DFT results

At the r²SCAN+rVV10 level, Nb2InB (P6_3/mmc, #194) shows a unit-cell volume of 131.0 Å³, a number of atoms in the cell of 8 and a volume per atom of 16.38 Å³.
According to r²SCAN+D3(BJ)-ATM, tetragonal CsN3 has a unit-cell volume of 343.2 Å³ and a number of formula units Z of 4.
At the DFT-r2SCAN level, Sr3In8Ga3 (Immm, #71) shows a volume of the conventional unit cell of 744.8 Å³ and a number of atoms in the cell of 28.
According to PET-OMAD-S (machine-learned potential), rock salt LaS has a conventional cell volume (8 atoms) of 197.5 Å³.
At the DFT-r2SCAN level, Ge2MoO7 (P1) shows a cell volume V of 116.8 Å³ and a number of formula units Z of 1.
According to DFT-r2SCAN, wurtzite AlN (P63mc) has a cell volume V of 41.60 Å³, a number of atoms in the cell of 4 and a volume per atom of 10.40 Å³.
According to DFT-r2SCAN, Sc4Os7Ge6 (Im-3m) has a conventional cell volume (Z = 2) of 537.9 Å³.
According to PET-OMat-S (machine-learned potential), HgTi2C (R-3m, #166) has a volume of the unit cell (hexagonal axes) of 180.2 Å³ and a number of atoms in the cell of 12.